Compound, Space group, Functional, Remark, Result
rutile niobium(IV) oxide, -, BLYP, -, volume of the conventional unit cell 74.23 Å³; number of atoms in the cell 6
plumbous oxide, P63/mmc, DFT (PBEsol), -, cell volume (4 atoms) 68.17 Å³
W5Si3N, P63/mcm, r2SCAN meta-GGA, -, unit cell volume 238.0 Å³; number of atoms in the cell 18
La2PI2, P-3m1, r²SCAN+rVV10, -, volume of the conventional unit cell (Z = 1) 176.5 Å³
CrTl, Fd-3m, WC, -, unit cell volume (Z = 8) 321.7 Å³; volume per atom 20.11 Å³
BaNi2V2O8, R-3, CHGNet 0.3.0 (machine-learned potential), -, "unit cell volume (hexagonal axes, 39 atoms) 522.9 Å³"
K2As3, Fmmm, r²SCAN+rVV10, -, unit cell volume (40 atoms) 1232 Å³; volume per atom 30.80 Å³
cubic manganese hexafluorozirconate, -, TPSS, -, unit cell volume (Z = 4) 566.5 Å³
K2LiBiI6, Fm-3m, DFT (PBEsol), -, cell volume V (40 atoms) 1649 Å³
MnCoIrSn, Pmmm, MS-B86bl, doubtful: it relaxed to a cell whose proportions differ from the given one's by over 8%, cell volume 58.31 Å³; number of formula units Z 1; volume per atom 14.58 Å³
Ta5W2, I4/mmm, PET-OMat-S (machine-learned potential), -, volume of the unit cell (Z = 2) 246.1 Å³
NaTaN2, R-3m, r²SCAN+rVV10, -, cell volume (hexagonal axes) 141.2 Å³; number of atoms in the cell 12; volume per atom 11.77 Å³
LaY2Mg3Pt3, Amm2, r2SCAN meta-GGA, -, unit cell volume (Z = 2) 395.5 Å³; volume per atom 21.97 Å³
CuNiS2, Cmc21, r²SCAN+rVV10, -, unit cell volume 257.9 Å³; number of atoms in the cell 16
Mn3PdSb12, P-1, DFT (PBE), -, unit cell volume 414.4 Å³; number of formula units Z 1
NaCd4Bi3, P4/mmm, DFT (PBEsol), -, unit cell volume (8 atoms) 235.7 Å³; volume per atom 29.47 Å³